DFT results

According to r²SCAN+rVV10, La3Sb2Sc in No. 71 has a wavelength of the reflectance dip of 580 nm and a dip reflectivity R_dip of 36 %.

According to DFT-LDA, the Hg2Te5Zn3(0 1 0) surface in No. 8 (film 6.6 angstroms in thickness) has a surface electron affinity (EA) of 3.94 eV.

According to r²SCAN, AgAl2Y4Zn in No. 166 has an unscreened Drude ħω_p of 3.05 eV, a lowest plasmon frequency of 12.40 eV, a solar absorptivity of the opaque material of 47 %, a VLT (10 nm film) of 25 %, a hyperbolic bandwidth of 0.00 eV and an average interband ε₂ between 800 and 2500 nm of 24.

According to DD-RSH-CAM, the Cr(i) defect in cubic diamond (C) has a zero-phonon line (ZPL) for hole capture at q = -1 of 3.89 eV, a Franck–Condon relaxation energy on hole trapping by the -1 charge state of 0.16 eV, a mean phonon energy ħω for hole capture at q = -1 of 96 meV, a crossing-point barrier for nonradiative multiphonon hole capture by the center in charge state -1 of 21.69 eV, an emission peak energy for radiative hole capture in charge state -1 of 3.73 eV and a FWHM at 300 K of the luminescence from hole capture by a centre of charge -1 of 0.30 eV.

According to r²SCAN, IrLa3Ni2Pb3 in No. 189 (ε_biax = -1.5% in the (0001) plane) has a cell length a of 7.503 Å, a length of lattice vector c of 4.283 Å, a mass density of 10.72 g/cc, a mean nearest-neighbour (NN) spacing of 2.913 Å, a shortest Ir nearest-neighbour distance of 2.892 Å and a longest Ir bond length in the first coordination shell of 3.073 Å.

At the HSE level, Al5As4Sb in No. 82 shows a computed minimum direct band gap of 2.405 eV.

According to r²SCAN+rVV10, a random alloy of Cd0.743Ge0.257Te in F-43m (remark: The cell didn't keep the structure that is given, since its atoms moved up to 1.1 Å from their sites, so its values are those of a distorted form) has a cell volume per atom of 33.5 Å^3/atom.

At the r²SCAN+rVV10 with HSE06 band edges level, P-4m2 CdZnTe2(100) [zincblende (110)] on I-42d AgInTe2(110) shows a valence band offset E_v(CdZnTe2) − E_v(AgInTe2) of -0.177 eV and a conduction band offset E_c(CdZnTe2) − E_c(AgInTe2) of 0.555 eV.

At the HSE06 + spin-orbit coupling level, CdHgSeTe in No. 160 shows an intrinsic Seebeck coefficient at 300 K with DOS scattering of -192 uV/K, an intrinsic Seebeck coefficient at 600 K with DOS scattering of -113 uV/K and an intrinsic Seebeck coefficient at 900 K with DOS scattering of -88 uV/K.

At the r²SCAN+rVV10 level, In5Se7Tl in No. 11 shows a K/G of 1.94, a v_l of 3.31 km/s, a transverse sound velocity of 1.83 km/s, a Debye sound velocity v_D of 2.04 km/s, a Debye temp. of 205 K and a κ_min of 0.44 W/m-K.

According to r²SCAN+U, CrO4U in No. 60 (calculated at 600 K) has a median free path ℓ of the phonons that carry heat of 27 nm, a thermal-conductivity-weighted median phonon group velocity of 2.5 km/s and a median relaxation time τ of the heat carriers of 9.7 ps.

According to r²SCAN+U, F5OV3 in No. 12 (calculated at 300 K) has a median free path ℓ of the phonons that carry heat of 24 nm, a thermal-conductivity-weighted median phonon group velocity of 3.1 km/s and a median relaxation time τ of the heat carriers of 6.7 ps.